IrAl3 (space group P63/mmc) by r²SCAN => magnetic moment 0.00 μB/formula unit
RbTlSn2F6 (space group P1) by r²SCAN+rVV10 => magnetic moment 0.00 μB/formula unit
NbCoPdSi2 (space group I-4m2) by GGA-PBEsol => magnetic moment 0.24 μB/formula unit
K4ZrTe4 (space group P42/nmc) by r²SCAN+rVV10 => magnetic moment 0.00 μB/formula unit
PbTa2O7 (space group C2/c) by r²SCAN => magnetic moment 0.00 μB/formula unit
Li2BeSiO4 (space group I-4) by GGA-PBEsol => magnetic moment 0.00 μB/formula unit
NaErCl4 (space group P2/c) by HISS (remark: other calculations of this phase find no net moment) => magnetic moment 3.0 μB/formula unit
Bi2RuFeO6 (space group P4/mmm) by LDA (remark: another spin order may be lower) => magnetic moment 5.23 μB/formula unit
Co2Ni8Zn (space group C2/m) by HISS (remark: doubtful: the cells may be in different spin or electronic states, so their differences needn't come from the stated change) => magnetic moment 9.29 μB/formula unit
IrVO4 (space group P-421m) by GGA-PBE => magnetic moment 0.00 μB/formula unit
KCrS2O8 (space group P-3) by HSE => magnetic moment 3.0 μB/formula unit
Ni4Au2Si7 (space group C2/m) by GGA-PBE => magnetic moment 0.00 μB/formula unit
LaVMn2 (space group Cmcm) by r²SCAN => magnetic moment 0.0 μB/formula unit
Cr5Ge3 (space group I4/mcm) by revPBE+D3 (remark: in its own antiferromagnetic order) => magnetic moment 0.00 μB/formula unit
Ba3U2PuS9 (space group C2/m) by r²SCAN+rVV10 => magnetic moment 8.00 μB/formula unit
Co7Ni8Ga (space group P4/mmm) by r²SCAN => magnetic moment 17.67 μB/formula unit
YRu2 (space group P63/mmc) by r²SCAN => magnetic moment 0.00 μB/formula unit
LuMnC2 (space group Pnma) by r²SCAN => magnetic moment 0.00 μB/formula unit
Cs2KHF2 (space group I4/mmm) by r²SCAN+rVV10 => magnetic moment 0.00 μB/formula unit
Fe3PtSeTe3 (space group P3m1) by GGA-PBEsol (remark: doubtful; another spin order may be lower) => magnetic moment 4.47 μB/formula unit
LaVO4 (space group Cmcm) by r²SCAN => magnetic moment 0.00 μB/formula unit
Cu3ScSe3 (space group R-3) by r²SCAN => magnetic moment 0.00 μB/formula unit
TiFe2Co2Au (space group Imm2) by PBEsol+SOC (remark: doubtful; another spin order may be lower) => magnetic moment 6.44 μB/formula unit
MnCoB (space group Fmmm) by GGA-PBE => magnetic moment 2.26 μB/formula unit
ReO3 (space group Fd-3m) by GGA-PBE => magnetic moment 1.0 μB/formula unit
NbMoF6 (space group Fm-3m) by HSE => magnetic moment 1.00 μB/formula unit
Ta5Fe4Co (space group P4/mmm) by WC (remark: another spin order may be lower) => magnetic moment 5.05 μB/formula unit
CaCu4Al (space group Cmmm) by BEEF-vdW => magnetic moment 0.00 μB/formula unit
PbS3 (space group P21/m) by r²SCAN+rVV10 => magnetic moment 0.00 μB/formula unit
LuSCl (space group P42/mmc) by r²SCAN+rVV10 => magnetic moment 0.00 μB/formula unit
RbSrBiO3 (space group P-3m1) by r²SCAN => magnetic moment 0.00 μB/formula unit
La2SnO4 (space group P21) by r²SCAN+rVV10 => magnetic moment 0.00 μB/formula unit